When La4Pt2Cu5Ag in Fmm2 is calculated with HISS, the average DOS within approximately ±0.4 eV of the Fermi level is 0.519 states/eV per atom.
We ran r2SCAN on Ir2Pt7 in P-31m and found that its average volume per atom is 15 A^3/atom.